DFT results

the Pm-3m CsPbF3(100)/P4/nmm CaHBr(001) heterointerface was studied in r²SCAN+rVV10 with HSE06 band edges, where its valence offset (film less substrate) equals 3.28 eV.
Within r²SCAN+rVV10 with HSE06 band edges, the F-43m BeTe(111)A/P2_1/c BaO2H2(001) heterointerface, fit 2 is found to have a valence offset (film less substrate) of 3.74 eV and a conduction offset (film less substrate) of -0.354 eV.
the F-43m CdSe(110)/I4_1/amd CaCrO4(101) heterointerface was studied in r²SCAN+rVV10 with HSE06 band edges, where its valence offset (film less substrate) equals 1.73 eV and its conduction offset (film less substrate) equals -0.43 eV.
the P-4m2 InGaP2(112) [zincblende (110)]/P-4m2 AlInP2(100) [zincblende (110)] heterointerface, fit 3 was studied in r²SCAN+rVV10 with dielectric-dependent hybrid r²SCAN band edges (remark: not checked against measurements), where its valence offset (film less substrate) equals 0.30 eV and its conduction offset (film less substrate) equals -0.17 eV.
Pm-3m KMgF3(100) on Pnnm FeP2(101) was studied in r²SCAN+rVV10 with HSE06 band edges, where its valence offset (film less substrate) equals -4.28 eV and its conduction offset (film less substrate) equals 3.90 eV.
the Fm-3m LiI(100)/P6_3mc CdS(10-10) heterointerface was studied in r²SCAN+rVV10 with HSE06 band edges, where its valence offset (film less substrate) equals 0.0406 eV and its conduction offset (film less substrate) equals 2.81 eV.
the R-3m Bi2Se3(0001)/P4/nmm PrOBr(001) heterointerface was studied in r²SCAN+rVV10 with HSE06 band edges (remark: 4f levels left out), where its valence offset (film less substrate) equals 1.96 eV and its conduction offset (film less substrate) equals -3.19 eV.
Within r²SCAN+rVV10 with HSE06 band edges, the P6_3mc BeO(10-10)/Pnnm RuAs2(010) heterointerface is found to have a valence offset (film less substrate) of -2.72 eV and a conduction offset (film less substrate) of 5.88 eV.
Within r²SCAN+rVV10 with HSE06 band edges, the R3c BiAlO3(11-20)/Cc Cu2GeSe3(010) heterointerface is found to have a valence offset (film less substrate) of -2.95 eV.